Simulation summary

At the r²SCAN level, Mo1 Ru1 V1 W1 (space group F-43m, #216) shows a plasma frequency of 5.51 eV, a rms Fermi velocity of 4.54 ×10⁵ m/s, a resistivity times mean free path of 7.94 ×10⁻¹⁶ Ω m² and a spin polarisation of current of 32 %.
At the r²SCAN level, B1 Co2 (space group I4/mcm, #140) shows a plasma frequency of 4.23 eV, a rms Fermi velocity of 3.80 ×10⁵ m/s, a resistivity times mean free path of 12.6 ×10⁻¹⁶ Ω m², a lowest plasma frequency of 3.87 eV, a highest plasma frequency of 4.39 eV and a resistivity times mean free path along best axis of 11.3 ×10⁻¹⁶ Ω m².
At the r²SCAN level, LiCa2Pt4Ge3 (space group P-4m2) shows a plasma frequency of 4.09 eV, a rms Fermi velocity of 4.85 ×10⁵ m/s, a resistivity times mean free path of 15.2 ×10⁻¹⁶ Ω m², a lowest plasma frequency of 3.40 eV, a highest plasma frequency of 4.40 eV and a resistivity times mean free path along best axis of 12.3 ×10⁻¹⁶ Ω m².
According to r²SCAN, Ag2 Ba2 Zn15 (space group R-3m, #166) has a plasma frequency of 4.23 eV, a rms Fermi velocity of 5.55 ×10⁵ m/s, a resistivity times mean free path of 16.8 ×10⁻¹⁶ Ω m², a lowest plasma frequency of 3.77 eV, a highest plasma frequency of 5.02 eV and a resistivity times mean free path along best axis of 12.8 ×10⁻¹⁶ Ω m².
At the r²SCAN level, Mn1 P1 Ru1 (space group P2₁/c, #14) shows a plasma frequency of 1.72 eV, a rms Fermi velocity of 1.50 ×10⁵ m/s, a resistivity times mean free path of 27.8 ×10⁻¹⁶ Ω m², a lowest plasma frequency of 1.53 eV, a highest plasma frequency of 1.89 eV and a resistivity times mean free path along best axis of 22.7 ×10⁻¹⁶ Ω m².
At the r²SCAN level, Ni1 Pd3 Zn1 (space group C2/c, #15) shows a plasma frequency of 4.71 eV, a rms Fermi velocity of 3.92 ×10⁵ m/s, a resistivity times mean free path of 12.6 ×10⁻¹⁶ Ω m², a lowest plasma frequency of 4.03 eV, a highest plasma frequency of 5.08 eV and a resistivity times mean free path along best axis of 11.4 ×10⁻¹⁶ Ω m².
According to r²SCAN, LaPd2AlSn (space group P4/nmm) has a plasma frequency of 4.26 eV, a rms Fermi velocity of 4.92 ×10⁵ m/s, a resistivity times mean free path of 15.6 ×10⁻¹⁶ Ω m², a lowest plasma frequency of 2.47 eV, a highest plasma frequency of 4.91 eV and a resistivity times mean free path along best axis of 11.7 ×10⁻¹⁶ Ω m².
At the r²SCAN level, Ni8Pt2Ge (space group C2/m) shows a plasma frequency of 4.26 eV, a rms Fermi velocity of 2.89 ×10⁵ m/s, a resistivity times mean free path of 10.7 ×10⁻¹⁶ Ω m², a lowest plasma frequency of 3.94 eV, a highest plasma frequency of 4.46 eV and a resistivity times mean free path along best axis of 8.80 ×10⁻¹⁶ Ω m².
At the r²SCAN level, YNi4Al (space group F-43m) shows a plasma frequency of 3.37 eV, a rms Fermi velocity of 2.91 ×10⁵ m/s and a resistivity times mean free path of 13.2 ×10⁻¹⁶ Ω m².
At the r2SCAN+rVV10 level, In4Bi5 (space group C2/m) shows a plasma frequency of 6.66 eV, a rms Fermi velocity of 9.59 ×10⁵ m/s, a resistivity times mean free path of 11.6 ×10⁻¹⁶ Ω m², a lowest plasma frequency of 5.88 eV, a highest plasma frequency of 7.51 eV and a resistivity times mean free path along best axis of 9.84 ×10⁻¹⁶ Ω m².
According to r2SCAN+U, Sr3Ni2O6 (space group I4/mmm) has a plasma frequency of 1.65 eV, a rms Fermi velocity of 2.18 ×10⁵ m/s, a resistivity times mean free path of 44.2 ×10⁻¹⁶ Ω m², a lowest plasma frequency of 0.01 eV, a highest plasma frequency of 2.03 eV and a resistivity times mean free path along best axis of 29.5 ×10⁻¹⁶ Ω m².
According to r²SCAN, Al1 Cl1 Cu6 O8 (space group R-3m, #166) has a plasma frequency of 0.76 eV, a rms Fermi velocity of 1.68 ×10⁵ m/s, a resistivity times mean free path of 154 ×10⁻¹⁶ Ω m², a lowest plasma frequency of 0.63 eV, a highest plasma frequency of 0.82 eV and a resistivity times mean free path along best axis of 137 ×10⁻¹⁶ Ω m².
At the r²SCAN level, gamma-Mg₁₇Al₁₂ shows a plasma frequency of 4.30 eV, a rms Fermi velocity of 6.69 ×10⁵ m/s and a resistivity times mean free path of 19.5 ×10⁻¹⁶ Ω m².
At the r²SCAN level, Pd6Cu2Al (space group Fmmm) shows a plasma frequency of 5.94 eV, a rms Fermi velocity of 7.21 ×10⁵ m/s, a resistivity times mean free path of 10.8 ×10⁻¹⁶ Ω m², a lowest plasma frequency of 5.85 eV, a highest plasma frequency of 6.00 eV and a resistivity times mean free path along best axis of 10.2 ×10⁻¹⁶ Ω m².
According to r²SCAN, Hf1 Sb1 (space group P2₁3, #198) has a plasma frequency of 4.12 eV, a rms Fermi velocity of 6.07 ×10⁵ m/s and a resistivity times mean free path of 18.2 ×10⁻¹⁶ Ω m².
At the r²SCAN level, Ba2Pd3In6 (space group P-62m) shows a plasma frequency of 3.87 eV, a rms Fermi velocity of 5.95 ×10⁵ m/s, a resistivity times mean free path of 20.8 ×10⁻¹⁶ Ω m², a lowest plasma frequency of 3.54 eV, a highest plasma frequency of 4.45 eV and a resistivity times mean free path along best axis of 15.1 ×10⁻¹⁶ Ω m².
According to r²SCAN, Bi1 C2 Nb4 Sn1 (space group P-6m2, #187) has a plasma frequency of 4.98 eV, a rms Fermi velocity of 5.70 ×10⁵ m/s, a resistivity times mean free path of 13.0 ×10⁻¹⁶ Ω m², a lowest plasma frequency of 3.88 eV, a highest plasma frequency of 5.44 eV and a resistivity times mean free path along best axis of 10.9 ×10⁻¹⁶ Ω m².
At the r²SCAN level, B1 Pd1 Ti1 (space group Cmcm, #63) shows a plasma frequency of 4.91 eV, a rms Fermi velocity of 5.01 ×10⁵ m/s, a resistivity times mean free path of 11.5 ×10⁻¹⁶ Ω m², a lowest plasma frequency of 2.12 eV, a highest plasma frequency of 5.92 eV and a resistivity times mean free path along best axis of 7.78 ×10⁻¹⁶ Ω m².
According to r²SCAN, Mg23 Ru1 Y6 (space group Fm-3m, #225) has a plasma frequency of 2.32 eV, a rms Fermi velocity of 2.61 ×10⁵ m/s and a resistivity times mean free path of 26.5 ×10⁻¹⁶ Ω m².
According to r²SCAN, Mg5InGa (space group P4/mmm) has a plasma frequency of 6.15 eV, a rms Fermi velocity of 10.1 ×10⁵ m/s, a resistivity times mean free path of 14.0 ×10⁻¹⁶ Ω m², a lowest plasma frequency of 6.05 eV, a highest plasma frequency of 6.34 eV and a resistivity times mean free path along best axis of 13.2 ×10⁻¹⁶ Ω m².
According to r²SCAN, La3CoSn3 (space group C2/m) has a plasma frequency of 1.11 eV, a rms Fermi velocity of 1.96 ×10⁵ m/s, a resistivity times mean free path of 89.3 ×10⁻¹⁶ Ω m², a lowest plasma frequency of 0.93 eV, a highest plasma frequency of 1.21 eV and a resistivity times mean free path along best axis of 68.7 ×10⁻¹⁶ Ω m².
At the r²SCAN level, Mo1 Nb3 Ti1 (space group Cm, #8) shows a plasma frequency of 5.07 eV, a rms Fermi velocity of 3.90 ×10⁵ m/s, a resistivity times mean free path of 8.29 ×10⁻¹⁶ Ω m², a lowest plasma frequency of 4.64 eV, a highest plasma frequency of 5.34 eV and a resistivity times mean free path along best axis of 7.57 ×10⁻¹⁶ Ω m².
According to r²SCAN, Pd2Pt3Cu2 (space group C2/m) has a plasma frequency of 4.55 eV, a rms Fermi velocity of 3.56 ×10⁵ m/s, a resistivity times mean free path of 9.87 ×10⁻¹⁶ Ω m², a lowest plasma frequency of 3.29 eV, a highest plasma frequency of 6.19 eV and a resistivity times mean free path along best axis of 5.72 ×10⁻¹⁶ Ω m².
At the r²SCAN level, Hf1 O1 Zr4 (space group C2/c, #15) shows a plasma frequency of 2.13 eV, a rms Fermi velocity of 2.63 ×10⁵ m/s, a resistivity times mean free path of 30.7 ×10⁻¹⁶ Ω m², a lowest plasma frequency of 1.81 eV, a highest plasma frequency of 2.59 eV and a resistivity times mean free path along best axis of 21.4 ×10⁻¹⁶ Ω m².
At the r²SCAN level, N6 Ta1 Y5 (space group C2/m, #12) shows a plasma frequency of 4.64 eV, a rms Fermi velocity of 7.77 ×10⁵ m/s, a resistivity times mean free path of 18.1 ×10⁻¹⁶ Ω m², a lowest plasma frequency of 4.44 eV, a highest plasma frequency of 4.78 eV and a resistivity times mean free path along best axis of 17.3 ×10⁻¹⁶ Ω m².
At the r2SCAN+U+rVV10 level, Cl6 Cs2 Na1 Ni1 (space group P-3m1, #164) shows a plasma frequency of 0.89 eV, a rms Fermi velocity of 1.73 ×10⁵ m/s, a resistivity times mean free path of 111 ×10⁻¹⁶ Ω m², a lowest plasma frequency of 0.08 eV, a highest plasma frequency of 1.09 eV and a resistivity times mean free path along best axis of 74.0 ×10⁻¹⁶ Ω m².
According to r²SCAN, LaRh2Bi2 (space group P4/nmm) has a plasma frequency of 3.60 eV, a rms Fermi velocity of 4.62 ×10⁵ m/s, a resistivity times mean free path of 18.7 ×10⁻¹⁶ Ω m², a lowest plasma frequency of 2.79 eV, a highest plasma frequency of 3.94 eV and a resistivity times mean free path along best axis of 15.8 ×10⁻¹⁶ Ω m².
At the r²SCAN level, Ag8 Mg2 Zn1 (space group Imm2, #44) shows a plasma frequency of 7.11 eV, a rms Fermi velocity of 10.4 ×10⁵ m/s, a resistivity times mean free path of 10.7 ×10⁻¹⁶ Ω m², a lowest plasma frequency of 6.87 eV, a highest plasma frequency of 7.32 eV and a resistivity times mean free path along best axis of 9.93 ×10⁻¹⁶ Ω m².
At the r²SCAN level, Si1 Zr2 (space group Pnma, #62) shows a plasma frequency of 2.44 eV, a rms Fermi velocity of 2.52 ×10⁵ m/s, a resistivity times mean free path of 22.2 ×10⁻¹⁶ Ω m², a lowest plasma frequency of 2.29 eV, a highest plasma frequency of 2.69 eV and a resistivity times mean free path along best axis of 17.9 ×10⁻¹⁶ Ω m².
According to r²SCAN, La5MgAl3 (space group P63/mcm) has a plasma frequency of 2.21 eV, a rms Fermi velocity of 2.26 ×10⁵ m/s, a resistivity times mean free path of 25.2 ×10⁻¹⁶ Ω m², a lowest plasma frequency of 2.04 eV, a highest plasma frequency of 2.50 eV and a resistivity times mean free path along best axis of 20.0 ×10⁻¹⁶ Ω m².
At the r²SCAN level, As3 Ga1 Rh4 Sr2 (space group P-4m2, #115) shows a plasma frequency of 3.47 eV, a rms Fermi velocity of 4.15 ×10⁵ m/s, a resistivity times mean free path of 18.4 ×10⁻¹⁶ Ω m², a lowest plasma frequency of 2.71 eV, a highest plasma frequency of 3.80 eV and a resistivity times mean free path along best axis of 15.5 ×10⁻¹⁶ Ω m².
At the r²SCAN level, Ba3 Pd1 Sn3 (space group C2/m, #12) shows a plasma frequency of 1.86 eV, a rms Fermi velocity of 4.32 ×10⁵ m/s, a resistivity times mean free path of 62.2 ×10⁻¹⁶ Ω m², a lowest plasma frequency of 0.96 eV, a highest plasma frequency of 2.82 eV and a resistivity times mean free path along best axis of 27.3 ×10⁻¹⁶ Ω m².